HgZnMg<sub>2</sub>Se<sub>4</sub> (space group No. 8), -1% uniaxial strain along [100] / BEEF-vdW / calculated lowest direct band-gap energy E<sub>dir</sub> 1.026 eV
CrAgP<sub>2</sub>Se<sub>6</sub> (space group No. 5) / r2SCAN+rVV10 and PBEsol+U / electronic part of the relative permittivity (ε<sub>el</sub>) 12.2 / lattice contribution to the static dielectric constant 2.30 / refractive index 3.49 / optical anisotropy Δn 1.254 / sub-bandgap reflectance 0.308 / high-frequency polarizability α<sub>∞</sub> 43.9 Å³ per formula unit
CdCN<sub>2</sub> (space group No. 166), Li atom occupying a Cd lattice site (LiCd) / hybrid DFT (HSE06) / ε(-1/0) − E<sub>v</sub> 0.09 eV / E<sub>c</sub> − ε(-1/0) 3.54 eV
BaGe4O9 (space group P321), (10-10) surface, ending in 2 O over BaGe2O, from the bulk band edges / hybrid DFT (HSE06) / surface ionization potential (IP) 9.1 eV